First-principles data

We ran r2SCAN on orthorhombic NiScSi$_3$ in #65 and found that its Δ$_{SC}$ is 0.12 meV, its relative spread of SC gap values is 140 %, its λ$_L$ is 56 nm, its coherence length is 810 nm, its renormalized Sommerfeld coefficient γ$_0$(1 + λ$_{ep}$) is 4.1 mJ/(K² mol of formula units) and its sum of the spin-up and spin-down DOS at the Fermi energy is 0.24 per eV per atom.
We ran r2SCAN on CaCo2AlSi2 in Cmcm and found that its crystallographic density D$_x$ is 4.51 g/cm³, its ΔE vs. competing phases is 74 meV/atom, its crystal binding energy relative to isolated atoms is 4.55 eV/atom and its DOS at E$_F$ is 0.23 per eV per atom.
When TaNb5AsP5 in Imm2 is calculated with r2SCAN, the volume is 16.2 Å3/atom.
We ran r2SCAN on tetragonal Pt$_2$Mo in #139 and found that its Fermi-level DOS projected onto Mo 4d orbitals (per eV per Mo atom) is 0.92 and its Fermi-level DOS projected onto Pt 5d orbitals (per eV per Pt atom) is 0.43.
When orthorhombic AlIn$_3$P$_2$Sb$_2$ in #38 (+1% axial strain in the [100] direction) is calculated with PBE0, the calculated bandgap is 1.25 eV.
When cubic TcLuBa$_2$O$_6$ in #225 is calculated with r2SCAN, the volume magnetization μ$_{0M}$ is 0.16 T and the P(E$_F$) is 100 %.
When AuAsSe in Pca21 (at 300 K) is calculated with r²SCAN+rVV10, the lattice thermal conductivity along the a axis within a single 100 nm grain is 0.67 W/m-K, the single-grain lattice thermal conductivity κ$_l$ (b axis, 100 nm grain) is 6.9 W/m-K and the grain-interior phonon thermal conductivity parallel to c at 100 nm grain size is 5.8 W/m-K.
We ran HSE06 with spin–orbit coupling on n-type conduction in orthorhombic ZrZnSr$_2$S$_5$ in #36 and found that its Seebeck coefficient S at T = 900 K and doping concentration 1e+18 cm⁻³ is -619 uV/K, its Seebeck coefficient S at T = 900 K and doping concentration 1e+19 cm⁻³ is -420 uV/K, its Seebeck coefficient S at T = 900 K and doping concentration 1e+20 cm⁻³ is -224 uV/K and its Seebeck coefficient S at T = 900 K and doping concentration 1e+21 cm⁻³ is -55 uV/K.
We ran r²SCAN+rVV10 on rhombohedral Ce$_3$Li$_4$Se$_8$ in #166 and found that its minimum lithium–selenium bond distance d$_{min}$ is 2.47 angstrom, its closest Li–Li contact distance is 2.69 angstrom and its minimum cerium–selenium bond distance d$_{min}$ is 2.84 angstrom.
When pyrite-type PtO$_2$ is calculated with M06-SX, the calculated lowest direct band-gap energy E$_{dir}$ is 2.356 eV and the hole effective mass m$_h$* harmonically averaged over directions is 1.857 mₑ.
We ran HSE06 on trigonal Zn$_2$Au$_6$Mg in #164 and found that its calculated bandgap is 0.00 eV.
We ran r2SCAN on monoclinic AuRhHf$_2$ in #12 and found that its imaginary part of the interband dielectric function at 0.5 eV is 62, its imaginary part of the interband dielectric function at 0.75 eV is 57, its imaginary part of the interband dielectric function at 1 eV is 41, its imaginary part of the interband dielectric function at 1.25 eV is 36, its imaginary part of the interband dielectric function at 1.5 eV is 28 and its imaginary part of the interband dielectric function at 2 eV is 17.
We ran PBEsol0 on monoclinic B$_2$PAs in #8 and found that its calculated bandgap is 2.34 eV.
We ran r2SCAN on Sr2Au2In3 in C2/m and found that its G is 19.5 GPa, its E is 51.8 GPa, its Poisson's ratio is 0.33, its crystallographic density D$_x$ is 8.21 g/cm³, its hydrostatic bulk modulus is 49.0 GPa and its universal anisotropy factor A$_U$ is 0.74.
We ran r2SCAN on hexagonal AuCoS$_2$ in #194 (at 300 kelvin) and found that its phononic part of the thermal conductivity is 35 W/m-K, its lattice thermal conductivity κ$_l$ in the absence of isotopic disorder is 36 W/m-K, its lattice thermal conductivity κ$_L$ for 100 nm grains is 17 W/m-K, its phonon thermal diffusivity D$_{ph}$ is 17 mm²/s, its volumetric heat capacity at constant volume is 2.12 MJ/(m³ K) and its heat-capacity-weighted anharmonic linewidth (% of frequency) is 1.9.
We ran LDA on orthorhombic Au$_3$Zr in #59 and found that its DOS within ~0.2 eV of E$_F$ is 0.509 states/eV per atom.
When orthorhombic Cs$_2$P$_2$SO$_5$ in #44 (under biaxial strain of -1% in the (001) plane) is calculated with HISS, the calculated bandgap is 6.28 eV.
When H as an interstitial at the interface of C54-TiSi2(311) on Si(111) (0.43×10¹⁴ per cm²) is calculated with r2SCAN (remark: an idealized interface; this method failed its lab check), the electron Schottky barrier height shift, doped minus undoped is -0.01 eV.
When LaAgPt2Al2 in Cccm is calculated with r2SCAN, the volume is 18.8 Å3/atom.
We ran r²SCAN+U and HSE06 on monoclinic CrSO$_4$·3H$_2$O in #9 (remark: signs depend on the cell's orientation) and found that its piezoelectric strain coefficient d$_{31}$ is 2.7 pC/N, its piezoelectric strain coefficient d$_{32}$ is 2.3 pC/N, its piezoelectric strain coefficient d$_{33}$ is -7.9 pC/N and its piezoelectric strain coefficient d$_{35}$ is -8.2 pC/N.
We ran r2SCAN on Hf2RuZn in P4/mmm and found that its unscreened Drude ħω_p is 3.18 eV, its minimum unscreened plasma energy over polarizations is 2.99 eV, its first (lowest) plasmon energy is 6.28 eV, its total solar absorptance of an opaque surface is 45 %, its visible light transmittance of a 10 nm film is 20 % and its hyperbolic spectral bandwidth Δ(ħω) is 0.00 eV.
We ran r²SCAN+U on monoclinic PaCo$_2$Cs$_2$O$_6$ in #11 and found that its average partial charge on cesium by Bader partitioning is 0.85 e, its average partial charge on cobalt by Bader partitioning is 1.36 e, its average partial charge on protactinium by Bader partitioning is 2.98 e and its average partial charge on oxygen by Bader partitioning is -1.23 e.
We ran r²SCAN with spin–orbit coupling on CsCrVCl6 in P312 and found that its magnetocrystalline anisotropy constant is -0.020 MJ/m³ and its magnetization due to electron spin is 0.26 T.
When hexagonal Ti$_5$Ge$_3$O in #193 is calculated with r2SCAN, the average on-site force constant of Ti is 177 N/m, the average on-site force constant of Ge is 183 N/m and the average on-site force constant of O is 129 N/m.